DFT results

Task: estimate the PET-MAD, harmonic, on a structure that the potential relaxed and DFT didn't result for YAu3P2 (space group C2/m).
Answer: edge ratio ν_high/ν_low of the lowest-lying vibrational band gap predicted by an ML potential (1 for a gapless spectrum) 1.07, vibrational zero-point energy calculated with a machine learning force field 28.2 meV/atom and vibrational entropy at 298 K from a machine-learning potential 239.4 J/(mol K)

Q: What does PET-OMat, harmonic, on a structure that the potential relaxed and DFT didn't give for LaYIrO5 (space group P4/m)?
A: The edge ratio ν_high/ν_low of the lowest-lying vibrational band gap predicted by an ML potential (1 for a gapless spectrum) is 1.05, the vibrational zero-point energy calculated with a machine learning force field is 55.3 meV/atom and the vibrational entropy at 298 K from a machine-learning potential is 186.4 J/(mol K).

Q: What does a learned potential, harmonic, on a structure that the potential relaxed and DFT didn't give for triclinic Al8Ga2As5P5 (space group #1)?
A: The edge ratio ν_high/ν_low of the lowest-lying vibrational band gap predicted by an ML potential (1 for a gapless spectrum) is 1.08, the vibrational zero-point energy calculated with a machine learning force field is 49.5 meV/atom and the vibrational entropy at 298 K from a machine-learning potential is 488 J/(mol K).

Q: What does a learned potential, harmonic, on a structure that the potential relaxed and DFT didn't give for hexagonal Al2Hf (space group #194)?
A: The edge ratio ν_high/ν_low of the lowest-lying vibrational band gap predicted by an ML potential (1 for a gapless spectrum) is 1.08, the vibrational zero-point energy calculated with a machine learning force field is 41.9 meV/atom and the vibrational entropy at 298 K from a machine-learning potential is 82.2 J/(mol K).

Task: estimate the PET-MAD, harmonic, on a structure that the potential relaxed and DFT didn't result for Ta2MoC2 (space group P4/nmm).
Answer: edge ratio ν_high/ν_low of the lowest-lying vibrational band gap predicted by an ML potential (1 for a gapless spectrum) 2.03, vibrational zero-point energy calculated with a machine learning force field 58.5 meV/atom and vibrational entropy at 298 K from a machine-learning potential 125.5 J/(mol K)

Q: What does a learned potential, harmonic, on a structure that the potential relaxed and DFT didn't give for La2Zr2O7 (space group Fd-3m)?
A: The edge ratio ν_high/ν_low of the lowest-lying vibrational band gap predicted by an ML potential (1 for a gapless spectrum) is 1.17, the vibrational zero-point energy calculated with a machine learning force field is 60.1 meV/atom and the vibrational entropy at 298 K from a machine-learning potential is 234 J/(mol K).

Task: estimate the PET-MAD, harmonic, on a structure that the potential relaxed and DFT didn't result for orthorhombic Mg5CBi2 (space group #63).
Answer: edge ratio ν_high/ν_low of the lowest-lying vibrational band gap predicted by an ML potential (1 for a gapless spectrum) 1.29, vibrational zero-point energy calculated with a machine learning force field 38.3 meV/atom and vibrational entropy at 298 K from a machine-learning potential 268.0 J/(mol K)

Task: estimate the a learned potential, harmonic, on a structure that the potential relaxed and DFT didn't result for orthorhombic Pt31GeS32 (space group #44).
Answer: edge ratio ν_high/ν_low of the lowest-lying vibrational band gap predicted by an ML potential (1 for a gapless spectrum) 1.49, vibrational zero-point energy calculated with a machine learning force field 47.7 meV/atom and vibrational entropy at 298 K from a machine-learning potential 1747 J/(mol K)

Task: estimate the PET-MAD, harmonic, on a structure that the potential relaxed and DFT didn't result for rhombohedral MoTiZn2N4 (space group #160).
Answer: edge ratio ν_high/ν_low of the lowest-lying vibrational band gap predicted by an ML potential (1 for a gapless spectrum) 1.05, vibrational zero-point energy calculated with a machine learning force field 70.9 meV/atom and vibrational entropy at 298 K from a machine-learning potential 141.6 J/(mol K)

In the lab, SrO2 (I4/mmm) shows a standard entropy of 13 cal/(mol K) (single crystal, 298 K).
Q: What does PET-MAD, harmonic, on a structure that the potential relaxed and DFT didn't give for SrO2 (space group I4/mmm)?
A: The edge ratio ν_high/ν_low of the lowest-lying vibrational band gap predicted by an ML potential (1 for a gapless spectrum) is 2.26, the vibrational zero-point energy calculated with a machine learning force field is 48.9 meV/atom and the vibrational entropy at 298 K from a machine-learning potential is 83.7 J/(mol K).

Q: What does a learned potential, harmonic, on a structure that the potential relaxed and DFT didn't give for orthorhombic Ga5As3Te3 (space group #25)?
A: The edge ratio ν_high/ν_low of the lowest-lying vibrational band gap predicted by an ML potential (1 for a gapless spectrum) is 1, the vibrational zero-point energy calculated with a machine learning force field is 29.5 meV/atom and the vibrational entropy at 298 K from a machine-learning potential is 399 J/(mol K).

Task: estimate the a learned potential, harmonic, on a structure that the potential relaxed and DFT didn't result for Zn2BeS3 (space group Cmc21) (element: Be).
Answer: edge ratio ν_high/ν_low of the lowest-lying vibrational band gap predicted by an ML potential (1 for a gapless spectrum) 1.15, vibrational zero-point energy calculated with a machine learning force field 52.1 meV/atom, vibrational entropy at 298 K from a machine-learning potential 144.0 J/(mol K), beryllium phonon band centre from a machine-learned interatomic potential 501 1/cm and single-axis rms vibrational amplitude of beryllium at 298 K with a machine learning interatomic potential 0.092 Å

Q: What does PET-MAD, harmonic, on a structure that the potential relaxed and DFT didn't give for monoclinic PtTaTe3 (space group #12)?
A: The edge ratio ν_high/ν_low of the lowest-lying vibrational band gap predicted by an ML potential (1 for a gapless spectrum) is 1, the vibrational zero-point energy calculated with a machine learning force field is 20.7 meV/atom and the vibrational entropy at 298 K from a machine-learning potential is 218.5 J/(mol K).

Q: What does PET-MAD, harmonic, on a structure that the potential relaxed and DFT didn't give for NbRu (space group Pm-3m)?
A: The edge ratio ν_high/ν_low of the lowest-lying vibrational band gap predicted by an ML potential (1 for a gapless spectrum) is 1, the vibrational zero-point energy calculated with a machine learning force field is 25.6 meV/atom and the vibrational entropy at 298 K from a machine-learning potential is 75.2 J/(mol K).

Q: What does a learned potential, harmonic, on a structure that the potential relaxed and DFT didn't give for Ba5OS4 (space group R-3m)?
A: The edge ratio ν_high/ν_low of the lowest-lying vibrational band gap predicted by an ML potential (1 for a gapless spectrum) is 1, the vibrational zero-point energy calculated with a machine learning force field is 26.0 meV/atom and the vibrational entropy at 298 K from a machine-learning potential is 387 J/(mol K).

Task: estimate the a learned potential, harmonic, on a structure that the potential relaxed and DFT didn't result for orthorhombic Sc2CaO4 (space group #62).
Answer: edge ratio ν_high/ν_low of the lowest-lying vibrational band gap predicted by an ML potential (1 for a gapless spectrum) 1, vibrational zero-point energy calculated with a machine learning force field 67.4 meV/atom and vibrational entropy at 298 K from a machine-learning potential 116.2 J/(mol K)